First-principles data

Compound & Symmetry & Theory & Theoretical least direct gap [eV] & Theoretical band gap with spin-orbit coupling [eV] & Theoretical least direct gap with spin-orbit coupling [eV] \\
\hline
NaHgBr3 & P-1, triclinic & HSE06 & 3.29 & 3.11 & 3.24 \\